[r2SCAN] trigonal SnSiC2 (P3m1, no. 156): cell volume V = 169.1 Å³, number of formula units Z = 3, volume per atom = 14.09 Å³
[r2SCAN] trigonal HfMnSb2 (P-3m1, no. 164): cell volume V = 93.68 Å³, number of atoms in the cell = 4
[r2SCAN] orthorhombic PtZnSi (Pnma, no. 62): cell volume V (Z = 4) = 178.1 Å³
[PBE] hexagonal LaNiAg (P-62m, no. 189): cell volume V = 191.1 Å³, number of atoms in the cell = 9
[r2SCAN+rVV10] orthorhombic YbBi2 (Cmcm, no. 63): cell volume V (Z = 4) = 350.9 Å³
[r2SCAN] MnFe14Ga (Cmmm): cell volume V (32 atoms) = 382.7 Å³, volume per atom = 11.96 Å³
[PET-OMAD-S (machine-learned potential)] NaH (Fm-3m): cell volume V (8 atoms) = 110.3 Å³
[PBE] tetragonal GeBiSbSe4 (I-4m2, no. 119): cell volume V (14 atoms) = 387.1 Å³
[r2SCAN] monoclinic CaGa2S4 (P2_1/c, no. 14): cell volume V = 1275 Å³, number of formula units Z = 8
[r2SCAN+rVV10] triclinic Na9Ti3AlAs8 (P1, no. 1): cell volume V = 510.7 Å³, number of atoms in the cell = 21, volume per atom = 24.32 Å³
[PBE] orthorhombic Ag3Sn: cell volume V = 155.4 Å³, number of atoms in the cell = 8
[HSEsol] tetragonal YZn3Al4 (P4/mmm, no. 123): cell volume V = 142.3 Å³, number of formula units Z = 1
[r2SCAN] tetragonal CuInSe2 (P-4m2, no. 115): cell volume V (Z = 1) = 98.35 Å³
[vdW-DF-cx] ZrNiSn half-Heusler: cell volume V = 224.8 Å³, number of formula units Z = 4, volume per atom = 18.73 Å³
[HSE06] L21 TaNi2Al: cell volume V (Z = 4) = 208.9 Å³
[r2SCAN] tetragonal LaAg4Al2 (I4/mmm, no. 139): cell volume V = 269.6 Å³, number of formula units Z = 2, volume per atom = 19.26 Å³
[SevenNet-l3i5 (machine-learned potential)] rhombohedral PbAl2SnO6 (R32, no. 155): cell volume V (hexagonal axes) = 329.2 Å³, number of formula units Z = 3, volume per atom = 10.97 Å³
[r2SCAN+rVV10] Cs2AgNbSe4 (Fddd): cell volume V (64 atoms) = 3197 Å³, volume per atom = 49.95 Å³
[PBEsol] Au: cell volume V (4 atoms) = 68.95 Å³, volume per atom = 17.24 Å³
[PBE] L12 ScAl3: cell volume V (Z = 1) = 69.22 Å³, volume per atom = 17.30 Å³
[HSE06] α-BaZn2P2: cell volume V (Z = 4) = 427.8 Å³
[PET-OMat-S (machine-learned potential)] monoclinic RbAgHfTe3 (P2_1/m, no. 11): cell volume V (12 atoms) = 403.6 Å³, volume per atom = 33.64 Å³
[PBEsol] tetragonal IrCu2Zn (I4/mmm, no. 139): cell volume V = 100.5 Å³, number of formula units Z = 2
[CHGNet 0.3.0+D3(BJ) (machine-learned potential)] monoclinic HfZrTi2O8 (Pm, no. 6): cell volume V = 139.0 Å³, number of formula units Z = 1
[HSE06] monoclinic Fr3CuAg2Sb2 (C2/m, no. 12): cell volume V = 628.5 Å³, number of formula units Z = 2, volume per atom = 39.28 Å³
[optB88-vdW] cubic Fr2AgBiCl6 (Fm-3m, no. 225): cell volume V = 1269 Å³, number of formula units Z = 4
[MS-B86bl] trigonal In2GaP2Sb (P3m1, no. 156): cell volume V = 163.2 Å³, number of atoms in the cell = 6
[r2SCAN] tetragonal MgZr4Co5 (P4/mmm, no. 123) (remark: doubtful): cell volume V (Z = 1) = 160.7 Å³
[PET-OMat-S (machine-learned potential)] rhombohedral MgPb2Sn2Se5 (R3m, no. 160): cell volume V (hexagonal axes, 30 atoms) = 819.5 Å³
[PET-OMAD-S (machine-learned potential)] NbRhSn half-Heusler: cell volume V = 229.7 Å³, number of atoms in the cell = 12, volume per atom = 19.14 Å³
[r2SCAN+rVV10] hexagonal NaSrAs (P-62m, no. 189): cell volume V = 240.3 Å³, number of formula units Z = 3, volume per atom = 26.70 Å³
[r2SCAN+rVV10] monoclinic NpSe2S (P2_1/m, no. 11): cell volume V (Z = 2) = 204.6 Å³, volume per atom = 25.57 Å³